First-principles data

## ZnMoF5 [No. 15]
r2SCAN+U results
remark: elastically unstable
elastic constant C11: 113 GPa
elastic constant C12: 25.9 GPa
elastic constant C13: 68.2 GPa
elastic constant C22: 106 GPa
elastic constant C23: 37.2 GPa
elastic constant C33: 113 GPa

## TaTiMn [No. 74]
DFT (PBEsol) results
E_form: -0.19 eV atom⁻¹